Within DFT-r2SCAN, KTc(SO4)2 in R-3 is found to have a m_h* (ab plane) of 8.0 m0.

Rh2FeMo in I4/mmm was studied in DFT-r2SCAN, where its logarithmic volume derivative of the magnetic moment equals 1.08 and its bulk modulus of elasticity equals 247 GPa.

Within DFT-r2SCAN, Ni5RuRh6 in Cmmm is found to have a magnetisation μ_0M of 0.62 T and an electron spin polarisation at ε_F of -30 %.

AlZn2Co3 in I4/mmm was studied in PET-OMat-S (machine-learned potential), where its single-crystal elastic constant C44 equals 126.4 GPa, its ν (Hill average) equals 0.281, its longitudinal sound velocity v_l (polycrystalline) equals 5.891 km/s, its isotropic aggregate V_S equals 3.250 km/s and its Debye temperature from elastic constants equals 473.6 K.